Gd(SO₄)(OH) in P2₁/c, no. 14
functional: r2SCAN
shear modulus: 36.3 GPa
Young's modulus: 96.4 GPa
Poisson ratio: 0.33
density: 5.11 g/cm³
hydrostatic bulk modulus: 89.7 GPa
universal anisotropy index: 2.7

KGe₃As₃ in Pnma, no. 62
functional: r2SCAN+rVV10
shear modulus: 16.6 GPa
Young's modulus: 39.2 GPa
Poisson ratio: 0.18
density: 4.51 g/cm³
hydrostatic bulk modulus: 15.3 GPa
universal anisotropy index: 3.5